Calculated properties

Crystal & Symmetry & Case & Functional & Result \\
\hline
rhombohedral AuNi & R-3m & - & PBEsol+DMFT & Sommerfeld constant 23.26 mJ/(mol K²) \\
monoclinic Ru$_2$CaS$_4$O$_2$ & C2 & - & PBEsol+DMFT & Sommerfeld constant 12.870 mJ/(mol K²) \\
tetragonal Fe$_2$ErSi$_2$ & I4/mmm & +2% equibiaxial strain in (001) & PBEsol+DMFT & Sommerfeld constant 12.130 mJ/(mol K²) \\
trigonal InLaCa & P3m1 & - & r2SCAN & energy above the ground-state hull 81 meV per atom; cohesive energy (E$_{coh}$) 3.29 eV atom⁻¹; Fermi-level density of states 0.13 per eV per atom; band value of the electronic specific heat coefficient 0.90 mJ/(mol K²); density 5.01 g/cc \\
CoAgCu2 & R3m & (11-20) surface, 3.9 Å film & PBEsol+DMFT & Sommerfeld constant 69.32 mJ/(mol K²) \\
ScTi2PtN & I4/mcm & (100) surface, 5.7 Å film & PBEsol+DMFT & Sommerfeld constant 13.440 mJ/(mol K²) \\
CoAg2CuSn4 & P3m1 & - & PBEsol+DMFT & Sommerfeld constant 9.640 mJ/(mol K²) \\
rhombohedral PtMgBa$_3$O$_6$ & R-3c & - & r2SCAN & vibrational contribution to the entropy at 50 K 23 J/(mol K); vibrational contribution to the entropy at 100 K 79 J/(mol K); vibrational contribution to the entropy at 200 K 186 J/(mol K); vibrational contribution to the entropy at 298 K 271 J/(mol K); vibrational contribution to the entropy at 600 K 444 J/(mol K); vibrational contribution to the entropy at 1000 K 580 J/(mol K) \\
tetragonal Ni$_5$AsTe$_2$ & I4/mmm & - & r2SCAN+rVV10 & energy above the ground-state hull 11 meV per atom; cohesive energy (E$_{coh}$) 4.27 eV atom⁻¹; Fermi-level density of states 0.64 per eV per atom; band value of the electronic specific heat coefficient 12.08 mJ/(mol K²); density 8.03 g/cc; ΔH$_f$ (incl. SOC) -0.191 eV atom⁻¹ \\
orthorhombic SnZrSeS$_3$ & Pmn2$_1$ & - & r2SCAN+rVV10 & constant-volume heat capacity (Cv, 50 K) 41.4 J/(mol K); constant-volume heat capacity (Cv, 100 K) 86.4 J/(mol K); constant-volume heat capacity (Cv, 200 K) 126.6 J/(mol K); constant-volume heat capacity (Cv, 298 K) 138.6 J/(mol K); constant-volume heat capacity (Cv, 600 K) 146.4 J/(mol K); constant-volume heat capacity (Cv, 1000 K) 148.8 J/(mol K) \\
hexagonal Ti$_2$Ge & P-62m & - & r2SCAN & energy above the ground-state hull 0.0 meV per atom; cohesive energy (E$_{coh}$) 5.09 eV atom⁻¹; Fermi-level density of states 0.54 per eV per atom; band value of the electronic specific heat coefficient 3.84 mJ/(mol K²); density 5.74 g/cc \\
triclinic WNb$_6$Ta$_2$ & P-1 & - & r2SCAN & energy above the ground-state hull 22 meV per atom; cohesive energy (E$_{coh}$) 6.95 eV atom⁻¹; Fermi-level density of states 1.17 per eV per atom; band value of the electronic specific heat coefficient 24.84 mJ/(mol K²); density 11.48 g/cc; ΔH$_f$ (incl. SOC) -0.003 eV atom⁻¹ \\
Ba3GaBi & C2/m & - & r2SCAN+rVV10 & energy above the ground-state hull 90 meV per atom; cohesive energy (E$_{coh}$) 3.18 eV atom⁻¹; Fermi-level density of states 0.19 per eV per atom; band value of the electronic specific heat coefficient 2.30 mJ/(mol K²); density 5.48 g/cc; ΔH$_f$ (incl. SOC) -0.727 eV atom⁻¹ \\
tetragonal In$_4$Ag$_2$Sc & P4/mmm & element: Ag, at: R & r2SCAN, harmonic & band-edge frequency ratio f$_{upper}$/f$_{lower}$ of the first phononic bandgap calculated with r2SCAN (1 if no gap exists) 1.11; ZPVE (r²SCAN) 20.3 meV per atom; entropy of lattice vibrations at 298 K at the r2SCAN level 309.4 J/(mol K); frequency of the softest phonon at R from r2SCAN DFT (negative if the mode is unstable) 46 cm^-1; centroid of the Ag-projected phonon DOS calculated with r2SCAN 91 cm^-1; r²SCAN average force constant of silver 62 N/m \\
cubic Ba$_{14}$Li$_5$Na$_{11}$N$_6$ & F-43m & - & r2SCAN & energy above the ground-state hull 31 meV per atom; cohesive energy (E$_{coh}$) 2.44 eV atom⁻¹; Fermi-level density of states 0.46 per eV per atom; band value of the electronic specific heat coefficient 39.2 mJ/(mol K²); density 2.68 g/cc \\
orthorhombic MoSi & Cmcm & - & r2SCAN & energy above the ground-state hull 100 meV per atom; cohesive energy (E$_{coh}$) 5.48 eV atom⁻¹; Fermi-level density of states 0.41 per eV per atom; band value of the electronic specific heat coefficient 1.94 mJ/(mol K²); density 7.34 g/cc \\